| Crystal | Symmetry | Method | Remark | Result | experiment |
|---|---|---|---|---|---|
| Zn3(TeO3)2Cl2 | C2/m | r2SCAN+rVV10 | - | E above hull 46 meV atom⁻¹; energy of cohesion 3.64 eV atom⁻¹; volumetric mass density 4.65 g/cm³; E_form (SOC) -1.341 eV atom⁻¹ | - |
| BaHf4N6 | Cmcm | DFT (r2SCAN) | - | E above hull 16 meV atom⁻¹; energy of cohesion 6.86 eV atom⁻¹; volumetric mass density 10.42 g/cm³; E_form (SOC) -1.746 eV atom⁻¹ | - |
| TlMnGe2Br8 | P-1 | r2SCAN+U+rVV10 | - | E above hull 124 meV atom⁻¹; volumetric mass density 4.74 g/cm³; E_form (SOC) -0.695 eV atom⁻¹ | - |
| C11H17Br2InN4OS | P-1 | r2SCAN+rVV10 | - | E above hull 209 meV atom⁻¹; energy of cohesion 4.40 eV atom⁻¹; volumetric mass density 2.20 g/cm³ | - |
| barium cobalt orthosilicate (BaCoSiO4) | P63 | r2SCAN+U | - | E above hull 17 meV atom⁻¹; volumetric mass density 4.58 g/cm³ | - |
| TlAgLaCl5 | C2/c | r2SCAN+rVV10 | - | E above hull 108 meV atom⁻¹; energy of cohesion 3.85 eV atom⁻¹; volumetric mass density 4.37 g/cm³; E_form (SOC) -1.789 eV atom⁻¹ | - |
| KCa7Si3O12F3 | P31c | DFT (r2SCAN) | - | E above hull 0.0 meV atom⁻¹; energy of cohesion 5.95 eV atom⁻¹; volumetric mass density 3.25 g/cm³ | - |
| Cu3InTiS4 | P21/m | DFT (r2SCAN) | - | E above hull 122 meV atom⁻¹; energy of cohesion 4.09 eV atom⁻¹; volumetric mass density 4.24 g/cm³ | - |
| SrGaAlSe4 | P4/nbm | r2SCAN+rVV10 | - | E above hull 8 meV atom⁻¹; energy of cohesion 4.13 eV atom⁻¹; volumetric mass density 4.48 g/cm³ | - |
| SrLaAuTe3 | Cmcm | r2SCAN+rVV10 | - | E above hull 45 meV atom⁻¹; energy of cohesion 4.37 eV atom⁻¹; volumetric mass density 6.95 g/cm³; E_form (SOC) -1.447 eV atom⁻¹ | - |
| (NH4)3Al2(PO4)3 | C2/c | DFT (r2SCAN) | - | E above hull 0.0 meV atom⁻¹; energy of cohesion 4.60 eV atom⁻¹; volumetric mass density 2.33 g/cm³ | - |
| Mg2SbO2(AsO4) | Cmcm | DFT (r2SCAN) | - | E above hull 36 meV atom⁻¹; energy of cohesion 4.67 eV atom⁻¹; volumetric mass density 4.37 g/cm³; E_form (SOC) -2.082 eV atom⁻¹ | - |
| RbLiAgBr3 | P21/m | r2SCAN+rVV10 | - | E above hull 30 meV atom⁻¹; energy of cohesion 3.04 eV atom⁻¹; volumetric mass density 4.26 g/cm³ | - |
| Na3RhCl6 | P-31c | DFT (r2SCAN) | - | E above hull 11 meV atom⁻¹; energy of cohesion 3.25 eV atom⁻¹; volumetric mass density 2.66 g/cm³ | - |
| InAm2NbO7 | Imma | DFT (r2SCAN) | - | E above hull 8 meV atom⁻¹; energy of cohesion 5.92 eV atom⁻¹; volumetric mass density 9.01 g/cm³; E_form (SOC) -2.912 eV atom⁻¹ | - |
| CsRb2BiI6 | R3 | r2SCAN+rVV10 | - | E above hull 65 meV atom⁻¹; energy of cohesion 2.58 eV atom⁻¹; volumetric mass density 4.06 g/cm³; E_form (SOC) -1.171 eV atom⁻¹ | - |
| Cs3Pm2BiSe6 | C2/m | r2SCAN+rVV10 | 4f levels left out | E above hull 0.0 meV atom⁻¹; volumetric mass density 5.64 g/cm³; E_form (SOC) -1.640 eV atom⁻¹ | - |
| silver(II) fluoride (AgF2) | I4/mcm | DFT (r2SCAN) | - | E above hull 23 meV atom⁻¹; energy of cohesion 2.85 eV atom⁻¹; volumetric mass density 5.85 g/cm³ | AgF2 (Pbca): density = 5.942 g/cm³ (293 K) |
| C14H8Ag2N8 | P-1 | r2SCAN+rVV10 | - | E above hull 308 meV atom⁻¹; energy of cohesion 5.19 eV atom⁻¹; volumetric mass density 2.42 g/cm³ | - |
| C8H20Cl4N2Pb | P21/c | r2SCAN+rVV10 | - | E above hull 116 meV atom⁻¹; energy of cohesion 3.97 eV atom⁻¹; volumetric mass density 2.17 g/cm³; E_form (SOC) -0.353 eV atom⁻¹ | - |
| C6H8ClNO3 | P21/c | r2SCAN+rVV10 | - | E above hull 169 meV atom⁻¹; energy of cohesion 4.69 eV atom⁻¹; volumetric mass density 1.56 g/cm³ | - |
| AgV2AsO8 | P-3m1 | DFT (r2SCAN) | - | E above hull 82 meV atom⁻¹; energy of cohesion 4.93 eV atom⁻¹; volumetric mass density 4.24 g/cm³ | - |
| AgCo(SO4)2 | P-1 | r2SCAN+U | - | E above hull 46 meV atom⁻¹; volumetric mass density 4.27 g/cm³ | - |
| Cu2MgSi4O12 | P-1 | DFT (r2SCAN) | - | E above hull 65 meV atom⁻¹; energy of cohesion 5.62 eV atom⁻¹; volumetric mass density 3.65 g/cm³ | - |